First-principles data

Q: What does r2SCAN meta-GGA give for monoclinic YbNbO4?
A: The elastic constant (C11) is 245 GPa, the elastic constant (C12) is 85.1 GPa, the elastic constant (C13) is 165 GPa, the elastic constant (C22) is 245 GPa, the elastic constant (C23) is 84.8 GPa and the elastic constant (C33) is 276 GPa.

Task: estimate the r2SCAN+rVV10 result for 1T-Ta2CS2 (P-3m1).
Answer: elastic constant (C11) 297 GPa, elastic constant (C12) 64.5 GPa, elastic constant (C13) 17.8 GPa, elastic constant (C33) 72.8 GPa, elastic constant (C44) 19.2 GPa and elastic constant (C14) -0.6 GPa

Task: estimate the r2SCAN meta-GGA result for Cr2FeC2 (Cmcm).
Answer: elastic constant (C44) 72.9 GPa, elastic constant (C55) 124 GPa and elastic constant (C66) 167 GPa

Q: What does r2SCAN meta-GGA give for graţianite (Bi2MnS4)?
A: The elastic constant (C46) is 0.8 GPa.